Simulation summary

Task: estimate the DFT-r2SCAN result for V2CP MAX phase [P63/mmc].
Answer: cell volume V (8 atoms) 88.16 Å³

Q: What does DFT-r2SCAN give for SrMg6Si2 [C2/m]?
A: The unit-cell volume is 427.0 Å³ and the number of formula units Z is 2.

Task: estimate the LAK result for carborundum [P-4m2].
Answer: cell volume V 84.94 Å³ and number of formula units Z 4

Task: estimate the MACE-MPA-0+D3(BJ) (machine-learned potential) result for KLiTe [P4/nmm].
Answer: cell volume 167.4 Å³ and number of formula units Z 2